Calculated properties

1. Ca3Au3SnAs2 [P-62m]: PBEsol, Reuss's bound at 300 K Reuss bulk modulus at 300 K by PBEsol 69 GPa
2. Ba₂O₆SrW [#12]: PBEsol, Reuss's bound at 300 K Reuss bulk modulus at 300 K by PBEsol 107.5 GPa
3. CuP₃Si₄ [#25]: PBEsol, Reuss's bound at 300 K Reuss bulk modulus at 300 K by PBEsol 97.9 GPa
4. CaLu₂O₄ [#227]: PBEsol, Reuss's bound at 300 K Reuss bulk modulus at 300 K by PBEsol 124 GPa
5. N₃Nd₂Th [#139]: PBEsol, Reuss's bound at 300 K Reuss bulk modulus at 300 K by PBEsol 159.5 GPa
6. BaPtSn3 [I4mm]: PBEsol, Reuss's bound at 300 K Reuss bulk modulus at 300 K by PBEsol 66.6 GPa
7. B₄CZr₃ [#166]: PBEsol, Reuss's bound at 300 K Reuss bulk modulus at 300 K by PBEsol 236.8 GPa
8. Hf₂LiN₄Sc [#119]: PBEsol, Reuss's bound at 300 K Reuss bulk modulus at 300 K by PBEsol 203 GPa
9. MnP-type PdGe [Pnma]: PBEsol, Reuss's bound at 300 K Reuss bulk modulus at 300 K by PBEsol 136 GPa
10. BaBiLi [#62]: PBEsol, Reuss's bound at 300 K Reuss bulk modulus at 300 K by PBEsol 27 GPa
11. GaNb₅Sb₂ [#140]: PBEsol, Reuss's bound at 300 K Reuss bulk modulus at 300 K by PBEsol 172.5 GPa
12. AgCuHoIn [#129]: PBEsol, Reuss's bound at 300 K Reuss bulk modulus at 300 K by PBEsol 90 GPa
13. NaZr2NbN4 [Cmmm]: PBEsol, Reuss's bound at 300 K Reuss bulk modulus at 300 K by PBEsol 215 GPa
14. F₄LuRb [#11]: PBEsol, Reuss's bound at 300 K Reuss bulk modulus at 300 K by PBEsol 62.3 GPa
15. CoSbTa [#216]: PBEsol, Reuss's bound at 300 K Reuss bulk modulus at 300 K by PBEsol 175 GPa
16. CuS₄Zr₂ [#227]: PBEsol, Reuss's bound at 300 K Reuss bulk modulus at 300 K by PBEsol 97.3 GPa
17. Bi₂NaTl [#123]: PBEsol, Reuss's bound at 300 K Reuss bulk modulus at 300 K by PBEsol 34 GPa
18. Li3TbTl4 [Im-3m]: PBEsol, Reuss's bound at 300 K Reuss bulk modulus at 300 K by PBEsol 37.7 GPa
19. Al₂FeZr₆ [#189]: PBEsol, Reuss's bound at 300 K Reuss bulk modulus at 300 K by PBEsol 108 GPa
20. Li11Sr2N5 [Cmmm]: PBEsol, Reuss's bound at 300 K Reuss bulk modulus at 300 K by PBEsol 52.1 GPa
21. In2Ti3TeO12 [C2]: PBEsol, Reuss's bound at 300 K Reuss bulk modulus at 300 K by PBEsol 154 GPa